Within r2SCAN+rVV10, C<sub>11</sub>H<sub>12</sub>ClO<sub>4</sub>P [No. 2] is found to have an elastic stiffness C24 of -3.3 GPa, an elastic stiffness C25 of 1.4 GPa, an elastic stiffness C26 of -3.2 GPa, an elastic stiffness C34 of 4.7 GPa, an elastic stiffness C35 of 1.0 GPa and an elastic stiffness C36 of -0.4 GPa.
Within DFT (r2SCAN), AgCd<sub>3</sub> [No. 225] is found to have a ρ<sub>calc</sub> of 9.33 g/cm³, a formation energy with respect to competing phases of 56 meV per atom, a cohesive energy of 1.51 eV atom⁻¹ and a density of states at the Fermi energy of 0.19 per eV per atom.
Al<sub>2</sub>As<sub>4</sub>Ba<sub>2</sub>Sr [No. 12] was studied in HSE06 with spin–orbit coupling, where its thermoelectric power of the undoped crystal along its lowest-resistivity direction at 600 K equals -537 uV/K, its thermoelectric power of the undoped crystal along its lowest-resistivity direction at 900 K equals -382 uV/K, its intrinsic thermopower along the second most conductive direction at 600 K equals 267 uV/K, its intrinsic thermopower along the second most conductive direction at 900 K equals 213 uV/K, its undoped Seebeck coefficient along the third-best conducting direction at 600 K equals 93 uV/K and its undoped Seebeck coefficient along the third-best conducting direction at 900 K equals 68 uV/K.
As<sub>2</sub>Cd [No. 92] was studied in r2SCAN+rVV10, where its total magnetic moment per atom equals 0.00 μB/atom.
Al<sub>2</sub>RuSi<sub>2</sub>Ti [No. 22] was studied in DFT (r2SCAN), where its ρ<sub>calc</sub> equals 5.13 g/cm³, its formation energy with respect to competing phases equals 195 meV per atom, its cohesive energy equals 5.05 eV atom⁻¹ and its density of states at the Fermi energy equals 0.56 per eV per atom.
Within DFT (r2SCAN), monoclinic NaTcO(AsO4) [C2/c, no. 15] is found to have a formation energy from the elements of -1.67 eV atom⁻¹.
Within DFT (r2SCAN), AgCr<sub>2</sub>Pd<sub>9</sub> [No. 123] (remark: metallic, and in good metals electrons carry most of the heat) is found to have a K/G of 3.11, a v<sub>l</sub> of 4.67 km/s, a shear wave velocity of 2.22 km/s, an average speed of sound of 2.50 km/s, a T<sub>Debye</sub> of 301 K and a lower limit of lattice thermal conductivity of 0.83 W/m·K.
Within r2SCAN+rVV10 with HSE06 band edges, the barium peroxide (001)/ScAlN<sub>2</sub>(010) [wurtzite (10-10)] heterojunction is found to have a VBO (BaO<sub>2</sub> − ScAlN<sub>2</sub>) of -1.08 eV and a CBO (BaO<sub>2</sub> − ScAlN<sub>2</sub>) of -1.44 eV.
Within HSE06 with spin–orbit coupling, holes in B<sub>2</sub>BaO<sub>6</sub>Zn<sub>2</sub> [No. 19] (remark: The holes are so heavy that they may hop rather than move in bands, which the calculation assumes) is found to have a S at carrier concentration 1e+18 cm⁻³ and T = 900 K of 864 uV/K, a S at carrier concentration 1e+19 cm⁻³ and T = 900 K of 666 uV/K, a S at carrier concentration 1e+20 cm⁻³ and T = 900 K of 467 uV/K and a S at carrier concentration 1e+21 cm⁻³ and T = 900 K of 267 uV/K.
CS<sub>2</sub>SeY<sub>4</sub> [No. 10] was studied in MS-PBEl, where its formation energy from the elements equals -1.66 eV atom⁻¹.
Within r2SCAN+rVV10, a-Ta<sub>0.5</sub>Bi<sub>0.3</sub>Ti<sub>0.12</sub>Nb<sub>0.08</sub>O<sub>2.14</sub> (remark: a learned potential made the glass) is found to have an average Born effective charge of Bi of 4.39 e, an average Born effective charge of Nb of 5.83 e, an average Born effective charge of O of -2.56 e, an average Born effective charge of Ta of 6.15 e and an average Born effective charge of Ti of 4.95 e.
Within DFT (r2SCAN), a Ca<sub>2</sub>MgO<sub>6</sub>Ru(10-1) slab [No. 14] (O termination above O) is found to have a mean tensile surface stress (τ<sub>11</sub> + τ<sub>22</sub>)/2 of -0.2 N/m.
Within MACE-MPA-0 (machine-learned potential), GaNiRhZn [No. 216] ((110) biaxial strain, ε = +1.2%) is found to have an atomic volume of 13.3 Å3/atom.
Within vdW-DF-C09, Ge<sub>3</sub>LaMg<sub>4</sub> [No. 123] is found to have an atomic volume of 22.0 Å3/atom.
Within DFT (r2SCAN), Br<sub>2</sub>OSr<sub>2</sub> [No. 72] is found to have a maximum phonon frequency at Γ (simulation cell) of 473.1 1/cm.
MgTi3N4 [Cmmm] was studied in DFT (r2SCAN), where its shear modulus equals 199 GPa and its modulus of elasticity equals 477 GPa.
Within r2SCAN+rVV10, ScPtSb(110) on a tetragonal zirconia(100) substrate is found to have an ideal work of separation (W<sub>sep</sub>) of 1.50 J/m^2, a shortest distance across the interface of 1.99 Å and an interface dipole Δ of 0.783 eV.
Within r2SCAN+rVV10, cubic TeZn is found to have an average vibrational frequency of the zinc atoms of 140 1/cm and an average vibrational frequency of the tellurium atoms of 117 1/cm.
CoCuMg [No. 74] was studied in DFT (r2SCAN), where its magnitude of e²qQ/h at the Co site equals 35.6 MHz, its highest ν<sub>NQR</sub>(Co) equals 7.14 MHz, its principal EFG component V<sub>zz</sub> at the Cu site equals -6.23 ×10²¹ V/m², its EFG asymmetry parameter η at the Cu site equals 0.05, its magnitude of e²qQ/h at the Cu site equals 33.2 MHz and its highest ν<sub>NQR</sub>(Cu) equals 16.6 MHz.
Within r2SCAN with HSE06 band edges, the point defect N<sub>i</sub> in rock-salt AlN (at the chemical potential limit most favorable to the defect) is found to have a formation energy (charge +2, Fermi level at VBM) of 5.37 eV, a formation energy (charge +1, Fermi level at VBM) of 5.56 eV, a formation energy (charge 0, Fermi level at VBM) of 6.71 eV, a formation energy (charge -1, Fermi level at VBM) of 8.95 eV and a formation energy (charge -3, Fermi level at VBM) of 21.70 eV.
Co<sub>6</sub>HfSc<sub>4</sub>Ti [No. 139] was studied in r2SCAN+rVV10 (remark: doubtful), where its electronic DOS in a window of about ±0.4 eV centered on the Fermi energy equals 0.385 states/eV per atom, its spin polarisation in the vicinity of the Fermi level equals 41.38 % and its highest spin moment of any atom equals 1.180 Bohr magnetons.
Within GLLB-SC, Cs4Au2AsP [Amm2] (-2.4% uniaxial strain along [100], other dimensions held) is found to have a hole effective mass (harmonic mean over directions) of 1.204 m0.
HfNSc<sub>2</sub> [No. 71] was studied in AM05, where its electronic DOS in a window of about ±0.2 eV centered on the Fermi energy equals 0.817 states/eV per atom and its ⟨v<sub>F</sub>⟩ equals 2.809 10⁵ m/s.
Hf2AuZn16 [R3m] was studied in DFT (r2SCAN), where its wavelength of the reflectance dip equals 720 nm and its reflectivity at the dip wavelength equals 54 %.
Within hybrid DFT (HSE06), CuGdKO<sub>3</sub> [No. 12] is found to have a computed minimum direct band gap of 3.56 eV.
Within DFT (r2SCAN), NiPt<sub>5</sub> [No. 65] is found to have a total magnetic moment per atom of 0.36 μB/atom.
Within DFT (r2SCAN), LaSnZr<sub>2</sub> [No. 63] is found to have a site-resolved magnetic moment (La) of 0.19 Bohr magnetons.
C<sub>19</sub>H<sub>15</sub>NO<sub>2</sub>S [No. 2] was studied in r2SCAN+rVV10, where its formation energy from the elements equals -0.08 eV atom⁻¹.
GdBi2O4Br [P4/mmm] (at 300 K) was studied in DFT (r2SCAN), where its median velocity of phonons carrying heat along the best-conducting direction equals 1.9 km/s and its median phonon scattering time for heat-carrying modes in the direction of best heat conduction equals 16 ps.
Within DFT (r2SCAN), YAl [Cmcm] is found to have an rms electron velocity at the Fermi level of 4.75 10⁵ m/s, an unscreened plasma frequency along a of 4.73 eV, an intraband plasma frequency for b-axis polarisation of 2.92 eV and a Drude plasma frequency for E ∥ c of 3.73 eV.
Ni<sub>6</sub>PtRh [No. 123] was studied in DFT (r2SCAN), where its Fermi-level density of states equals 1.17 per eV per atom.
Within DFT (r2SCAN), Zr2RhZn [P4/mmm] is found to have a lightness (L*) of 80, a CIELAB a* of -3, a CIELAB yellow-blue coordinate b* of 11 and a C* (CIELAB color) of 12.